Computed values

r²SCAN+U+rVV10 run on MnSO4·5H2O (P-1, no. 2) finished: total magnetic moment per atom = 0.24 Bohr magnetons per atom
GW (G₀W₀@r²SCAN) run on KHoW2O8 (C2/c, no. 15) (remark: 4f levels left out) finished: calculated smallest direct gap = 5.80 eV, Z(VBM) = 0.76, quasiparticle renormalization factor Z at the CBM = 0.80, calculated SOC-corrected band gap = 5.73 eV, calculated direct band gap with SOC = 5.75 eV